First-principles data

According to r2SCAN+rVV10, Pm-3m HoHg(110) on P63mc AlN(11-20) has a shortest nearest-neighbor distance across the interface of 2.25 Å and an interface dipole barrier of 0.0380 eV. According to r2SCAN+rVV10, Cmcm FeAl6(001) on P63mc AlN(10-10) has a shortest nearest-neighbor distance across the interface of 1.90 Å and an interface dipole barrier of 1.03 eV.